Computed values

## potassium lanthanum ruthenium oxide KLa2RuO6 [P21/c]
DFT-r2SCAN results
hull distance: 30 meV/atom
cohesive energy: 5.76 eV/atom
density: 5.75 g/cc

## CsAcSnSe3 [P21/m]
r2SCAN+rVV10 results
hull distance: 42 meV/atom
cohesive energy: 4.22 eV/atom
density: 5.12 g/cc
ΔH_f (incl. SOC): -1.515 eV/atom

## potassium manganese bromide KMnBr3 [Pnma]
r2SCAN+U+rVV10 results
hull distance: 0.0 meV/atom
density: 3.95 g/cc
experiment: density 3.87 g/cm³ (NH4CdCl3 type, powder, X-ray)

## C17H14BrNO4 [P-1]
r2SCAN+rVV10 results
hull distance: 262 meV/atom
cohesive energy: 5.10 eV/atom
density: 1.75 g/cc

## LiCd2(SeO3)2(OH) [P21/c]
DFT-r2SCAN results
hull distance: 0.0 meV/atom
cohesive energy: 3.66 eV/atom
density: 4.86 g/cc

## CmOI [P4/nmm]
r2SCAN+rVV10 results
hull distance: 0.0 meV/atom
cohesive energy: 5.69 eV/atom
density: 8.77 g/cc
net magnetic moment: 0.00 μB per formula unit
ΔH_f (incl. SOC): -2.841 eV/atom

## C16H15BrCl3NO2 [P-1]
r2SCAN+rVV10 results
hull distance: 257 meV/atom
cohesive energy: 4.75 eV/atom
density: 1.75 g/cc

## strontium iron americium oxide Sr3Fe2AmO8 [P1]
r2SCAN+U results
hull distance: 57 meV/atom
density: 6.43 g/cc
ΔH_f (incl. SOC): -2.658 eV/atom

## Na3Y2PuTe6 [C2/m]
r2SCAN+rVV10 results
hull distance: 0.0 meV/atom
cohesive energy: 4.07 eV/atom
density: 5.51 g/cc
ΔH_f (incl. SOC): -1.492 eV/atom

## K2GdF6 [P-62m]
DFT-r2SCAN results
hull distance: 57 meV/atom
cohesive energy: 4.50 eV/atom
density: 4.23 g/cc

## Au2In2SeS3 [C2]
r2SCAN+rVV10 results
hull distance: 128 meV/atom
cohesive energy: 3.48 eV/atom
density: 6.73 g/cc
ΔH_f (incl. SOC): -0.365 eV/atom

## C16H32O4 [P-1]
r2SCAN+rVV10 results
hull distance: 138 meV/atom
cohesive energy: 4.29 eV/atom
density: 1.19 g/cc